Calculated properties

When rhombohedral B6PoO12 [R-3, No. 148] is calculated with r²SCAN, the unit-cell volume (hexagonal axes, Z = 3) is 725.0 Å³.
We ran LDA on tetragonal CO2 [P42/mnm, No. 136] and found that its conventional cell volume (Z = 2) is 71.84 Å³.
When monoclinic Mg2B [C2/m, No. 12] is calculated with r²SCAN, the cell volume is 189.4 Å³ and the number of formula units Z is 4.
We ran PBEsol on tetragonal Li4Be2SnGe [P-4m2, No. 115] and found that its cell volume V is 106.1 Å³ and its number of formula units Z is 1.